Computed values

1. SrMg$_{2}$Bi$_{2}$ (space group P-3m1): AFQMC on the volume (with the RPA's size correction) AFQMC bulk modulus 40 GPa, AFQMC equilibrium volume 31.33 Å^3/atom, relative change in cell volume on going from DFT to auxiliary-field QMC -1.0 %
2. LiNbO3-type zinc tin trioxide: AFQMC on the volume (with the RPA's size correction) AFQMC bulk modulus 190 GPa, AFQMC equilibrium volume 11.18 Å^3/atom, relative change in cell volume on going from DFT to auxiliary-field QMC -0.5 %